{"formula": "chalcopyrite ZnSiSb₂", "case": "gap: own, wavelength: 193, period: 100, width: 30, height: 150", "xc": "Meep, on r²SCAN+rVV10", "wire-grid polarizer extinction ratio at 193 nm [dB]": 13.6, "transmission of the wire grid at 193 nm [%]": 31}
{"formula": "triclinic C₈H₁₄CoO₁₂", "sg": "P1̄, No. 2", "xc": "r²SCAN+U+rVV10", "net magnetization [μ_B/atom]": 0.09}
{"formula": "SrInIrO6", "sg": "P-31c", "xc": "DFT-r2SCAN", "compression modulus [GPa]": 87}
{"formula": "Ga2AlN3", "sg": "Imm2", "xc": "DFT-r2SCAN", "constant-volume specific heat capacity at 298 K [J g⁻¹ K⁻¹]": 0.477}
{"formula": "CaGeO₃ garnet", "case": "native O interstitial (Oᵢ), at the defect's most favorable μ limit", "xc": "r²SCAN with HSE06 band edges", "formation energy with the Fermi level at midgap [eV]": 2.92}
{"formula": "orthorhombic Al2 Ga1 Hf3 Ni1 Ru2", "sg": "Amm2, No. 38", "xc": "DFT-r2SCAN", "ε″ (interband, 3 eV)": 17, "ε″ (interband, 5 eV)": 11}
{"formula": "Li3As", "sg": "P63/mmc", "xc": "DFT-r2SCAN", "elongation of the equilibrium crystal shape": 1.03, "equilibrium crystal shape (ECS) flatness": 1, "proportion of the equilibrium particle surface occupied by the dominant facet type [%]": 64, "area-weighted mean surface energy from the Wulff construction [J m⁻²]": 0.505, "formation energy at a particle size of 5 nm [eV atom⁻¹]": -0.752, "particle sphericity from the Wulff construction": 0.85}
{"formula": "Ti2Mn3Ge", "sg": "P63/mmc", "xc": "DFT-r2SCAN", "intensity reflection coefficient at 450 nm [%]": 52, "intensity reflection coefficient at 550 nm [%]": 52, "intensity reflection coefficient at 633 nm [%]": 57, "intensity reflection coefficient at 650 nm [%]": 57}
{"formula": "CuNbO3", "sg": "C2/m", "xc": "r²SCAN + SOC", "remark": "The undoped crystal's own electrons and holes change the coefficient by 10 μV/K or more up to 10¹⁹ per cm³ at 900 K, and the second set's often at heavier doping and lower temperature too. Those values, of which some even have their sign reversed, hang on the gap, and on giving electrons and holes the same relaxation time. r2SCAN usually makes a gap too narrow. HSE06 gives these bands a gap of 2.19 eV; The holes are so heavy that they may hop rather than move in bands, which the calculation assumes", "conductivity-to-relaxation-time ratio (undoped, most conductive direction, 600 K) [×10¹⁸ per Ω m s]": 0.00027, "conductivity-to-relaxation-time ratio (undoped, most conductive direction, 900 K) [×10¹⁸ per Ω m s]": 0.015, "undoped electrical conductivity over relaxation time along the second principal axis at 600 K [×10¹⁸ per Ω m s]": 5.2e-05, "undoped electrical conductivity over relaxation time along the second principal axis at 900 K [×10¹⁸ per Ω m s]": 0.0031, "intrinsic conductivity per relaxation time σ/τ at 600 K along the least conductive axis [×10¹⁸ per Ω m s]": 4.4e-05, "intrinsic conductivity per relaxation time σ/τ at 900 K along the least conductive axis [×10¹⁸ per Ω m s]": 0.0027}
{"formula": "zinc blende AlAs(100) surface", "sg": "F4̄3m, No. 216", "case": "terminated by a half layer of Al over As, from the bulk band edges", "xc": "DFT-HSE06", "surface IP [eV]": 5.70, "experiment": "AlAs (F-43m): surface ionisation energy 6 eV"}
{"formula": "Bi1 In1 Mg1 Sn1", "case": "(110)-oriented film, roughly 7 angstroms thick, using the ordered phase's crystallographic axes, outermost indium atoms replaced by thallium", "xc": "HSE03", "calculated energy gap [eV]": 0.00}
{"formula": "monoclinic Au2 Ni1 O4 Pd1", "sg": "C2/m, No. 12", "xc": "r²SCAN+U", "stiffness matrix element C11 [GPa]": 414, "stiffness matrix element C12 [GPa]": 137, "stiffness matrix element C13 [GPa]": 141, "stiffness matrix element C22 [GPa]": 217, "stiffness matrix element C23 [GPa]": 100, "stiffness matrix element C33 [GPa]": 201}
{"formula": "bilayer with W₀.₅Mo₀.₅Te₂ on top of ZrS₂", "xc": "r²SCAN+rVV10", "remark": "unreliable, as it has next to no gap", "Eb [meV Å⁻²]": 15.86, "interlayer spacing [Å]": 3.581, "interface dipole barrier [eV]": -0.269}
{"formula": "monoclinic Ge1 Mg4 N8 Si1 Ti2", "sg": "Pm, No. 6", "xc": "DFT-HSE06", "reciprocal of the direction-averaged inverse hole effective mass [m0]": 1.486, "energy of mixing ΔE_mix (reference states: Mg₂TiSiN₄ and Mg₂TiGeN₄, both in space group Pmn21) [meV atom⁻¹]": 2.093}
{"formula": "monoclinic Ba2 Ca3 Pt4", "sg": "P2₁/c, No. 14", "xc": "DFT-r2SCAN", "cell volume per atom [Å3/atom]": 26.4}
{"formula": "RbLiInI3", "sg": "P21/m", "xc": "r²SCAN+rVV10", "cell volume per atom [Å3/atom]": 43.2}
{"formula": "Pd₂Si (112̄1)/AgGaTe₂ (110) interface", "xc": "r²SCAN+rVV10", "minimum interfacial distance [Å]": 2.49, "potential step due to the interface dipole [eV]": 0.43}
{"formula": "monoclinic C₁₆H₈F₄N₂", "sg": "C2/c, No. 15", "xc": "r²SCAN+rVV10 shifted to the HSE06 gap", "refractive index at 589 nm in a direction 28° from the a axis": 1.59, "refractive index n along [010] at λ = 589 nm": 1.93, "n at 589 nm along the indicatrix axis 36° from the crystallographic c axis": 2.15}
{"formula": "rhombohedral Al3 Cs2 F12 Na1(011̄2) surface", "sg": "R3̄m, No. 166", "case": "terminated by a half layer of F over F, from the bulk band edges", "xc": "DFT-HSE06", "surface electron affinity [eV]": 0.86}
{"formula": "rhombohedral Mg1 Nd2 Ni1 O6", "sg": "R3̄, No. 148", "xc": "r²SCAN+U", "G [GPa]": 91, "Young's modulus E [GPa]": 232}
{"formula": "monoclinic Mo2 S4 Te2 W1", "sg": "Cm, No. 8", "xc": "AK13", "remark": "doubtful", "electron effective mass m* [m0]": 0.91}
{"formula": "Hg0.5Cd0.5S0.625Se0.3125Te0.0625/InAs0.25P0.75 on InP(110)", "xc": "HSE06 + SOC", "remark": "this method failed a lab check: barrier for electrons", "ΔEc (InAs₀.₂₅P₀.₇₅ relative to Hg₀.₅Cd₀.₅S₀.₆₂₅Se₀.₃₁₂₅Te₀.₀₆₂₅) [eV]": 0.621}
{"formula": "orthorhombic C1 N1 S1 Tl1", "sg": "Pbcm, No. 57", "xc": "DFT-r2SCAN", "remark": "without LO-TO splitting", "highest phonon wavenumber at q = 0 (without LO–TO splitting) [cm⁻¹]": 2055}
{"formula": "Au5Ga2Sn2", "sg": "P-1", "xc": "DFT-HSE06", "cell volume per atom [Å3/atom]": 20.2}
{"formula": "rhombohedral Ca1 Cu4 Ga2 Zn1", "sg": "R3̄m, No. 166", "xc": "DFT-r2SCAN", "product of resistivity and electron mean free path along the least favourable axis [×10⁻¹⁶ Ω m²]": 16.7}
{"formula": "LiTiRhPb", "sg": "F-43m", "xc": "HLE16", "remark": "doubtful", "ε∞ (isotropic average)": 29.22, "orientationally averaged refractive index in the long-wavelength limit": 5.406}
{"formula": "orthorhombic BaNi₂P₄", "xc": "HSE06 + SOC", "undoped Seebeck coefficient at room temperature [μV K⁻¹]": 7, "undoped Seebeck coefficient at 600 K [μV K⁻¹]": 12, "undoped Seebeck coefficient at 900 K [μV K⁻¹]": 18}
{"formula": "RuAl (110)/Rb₂O (110) interface, coincidence cell 4", "xc": "r²SCAN+rVV10", "remark": "this method failed a lab check: work of separation", "work of interfacial separation [J m⁻²]": 1.18}
{"formula": "orthorhombic Cu2 Ga1 Si1 Sr1", "sg": "Imm2, No. 44", "xc": "DFT-r2SCAN", "lightness (L*)": 78, "a*": -4, "CIELAB b*": 0.00, "C* value in CIELAB color space": 4}
{"formula": "tetragonal Ge3 La2 O2 Sc4", "sg": "I4/mmm, No. 139", "xc": "DFT-r2SCAN", "product of resistivity and electron mean free path along the least favourable axis [×10⁻¹⁶ Ω m²]": 83.5, "current spin polarization [%]": 41}
{"formula": "orthorhombic B4 Tb1 V1", "sg": "Pbam, No. 55", "xc": "DFT-r2SCAN", "lightness (L*)": 74, "a*": 0.00, "CIELAB b*": 1, "C* value in CIELAB color space": 1}
{"formula": "MgS (100)/CuAlS₂ (110) interface", "xc": "r²SCAN+rVV10", "work of interfacial separation [J m⁻²]": 0.691, "minimum interfacial distance [Å]": 2.36, "potential step due to the interface dipole [eV]": -1.85}